orthorhombic Cu-Au-Ga compound Cu3Au2Ga (Cmmm) | DFT (r2SCAN) | interband ε2 (3 eV) 9.0 | interband ε2 (5 eV) 5.6
tetragonal Er2AsO2 (I4/mmm) | mBEEF | calculated band gap 0.00 eV
triclinic Cu4MgGa2Al2O4(AsO4)4 (P1) | DFT (r2SCAN) | volume 13.5 Å³/atom
orthorhombic Sr-Ag-Zn compound Sr4Ag3Zn (Pmm2) | DFT (r2SCAN) | formation energy -0.27 eV/atom
tetragonal Mg-Au-In compound Mg3Au2In (P4/mmm) | DFT (PBEsol) | density of states within about 0.2 eV of the Fermi level 0.274 states/eV per atom
rhombohedral NdZnPO (R-3m) | r2SCAN with spin–orbit coupling | undoped conductivity over relaxation time (900 K) 0.0017 ×10¹⁸ per Ω m s
RuAl(111) on a BaMoO4(101) substrate | r2SCAN+rVV10 (remark: this method failed a lab check: work of separation) | work of separation 0.943 J/m²
Ta2V3Co (R-3m) | DFT (r2SCAN) | states at Fermi level with spin-orbit coupling 0.76 per eV per atom | cohesive energy with spin-orbit coupling 5.76 eV/atom